Simulation summary

wurtzite aluminum nitride (P6_3mc, #186), Al-site Pt, at the defect's most favorable μ limit
functional: r2SCAN with HSE06 band edges
formation energy with Fermi level in mid gap: 5.89 eV

Ca2Ru2GeSi (P4mm, #99)
functional: r²SCAN
wavelength (dip in reflectance): 450 nm
reflectance (dip in reflectance): 35 %

Sc4BBi2 (I4/mmm), Si substituting for Bi, 1 in 10
functional: r²SCAN
substitution energy: 0.45 eV

YCuSe2 (yttrium copper selenide) (P2/m, #10), Cu-site Fe
functional: HSE
transition level above valence band (+1/0): 1.03 eV
transition level below conduction band (+1/0): 0.58 eV

Sr2MnNbO6 (strontium manganese niobium oxide) (C2/c, #15)
functional: r2SCAN+U
field gradient Vzz (Sr): 3.46 ×10²¹ V/m²
field gradient's asymmetry (Sr): 0.90
quadrupole coupling size (Sr): 25.5 MHz
highest NQR line (Sr): 3.96 MHz
field gradient Vzz (Mn): -4.03 ×10²¹ V/m²
field gradient's asymmetry (Mn): 0.33

LiPd(0001) (P-6m2)/La(0001) (P6_3/mmc) stack
functional: r2SCAN+rVV10
work of separation: 3.38 J/m²
shortest distance across: 2.64 Å
contact potential: 1.85 eV

Mg2Ru5B4 (magnesium ruthenium boride) (Pbam, #55)
functional: GGA-PBEsol
resistivity at 300 K (a): 57 μΩ cm
resistivity at 300 K (b): 38 μΩ cm
resistivity at 300 K (c): 17 μΩ cm

MgRh2NiC (magnesium rhodium nickel carbide) (P4/mmm, #123), -0.8% equibiaxial strain in (110)
functional: r²SCAN
lowest optical phonon at the zone centre (negative if imaginary): 76.70 cm⁻¹

Na8UO6 (sodium uranium oxide) (R-3, #148), 300 K
functional: r2SCAN+rVV10
cubic forces at classical thermal displacements percent of harmonic: 19
four phonon percent of heat carrying phonons scattering: 6
tunnelling percent of conductivity: 5

PdTe5 (palladium telluride) (P2/m, #10)
functional: Eliashberg theory (on r2SCAN's linear response, with PBEsol's spin-orbit correction)
coherence length without defects in r2SCAN, with any correction for spin-orbit coupling: 419 nm
product of λ and the phonons' mean square energy in r2SCAN, with any correction for spin-orbit coupling: 62 meV²
logarithmic mean energy of the phonons that couple in r2SCAN, with any correction for spin-orbit coupling: 8.1 meV

Ti2ON2 (P1, #1)
functional: r2SCAN shifted to the HSE06 gap
refractive index at long wavelengths: 3.01
electronic permittivity: 9.07
refractive index at 589 nm: 3.37
birefringence at long wavelengths: 0.067
birefringence at 589 nm: 0.122
onset of direct absorption at 1 per μm: 2.31 eV

LaHBr2 (P6_3/mmc, #194)
functional: r2SCAN and r2SCAN+rVV10
static dielectric constant: 7.0

IrO2(110)–ML MoTe2 interface
functional: r2SCAN+rVV10
unrelaxed work of separation: 0.557 J/m²
spacing: 2.395 Å
work function of the contact: 5.981 eV
change of vacuum level on adding the sheet: -0.930 eV

LaYPdPt intermetallic (Amm2, #38)
functional: r²SCAN
wavelength (dip in reflectance): 720 nm
reflectance (dip in reflectance): 43 %

ScSb contact on ZnO(000-1)
functional: r²SCAN
interface energy: -3.31 J/m²

cesium tetrathioarsenate (Cs3AsS4) (Pnma, #62), Cs-site Ho, defect on 8d at 0.04, 0.54, 0.3, under the growth conditions where it forms most easily
functional: r2SCAN+rVV10 with HSE06 band edges
remark: further charges may be stable
formation energy with Fermi level at valence band top (charge +2): -1.40 eV
formation energy with Fermi level at valence band top (charge +1): 0.34 eV
formation energy with Fermi level at valence band top (charge 0): 2.29 eV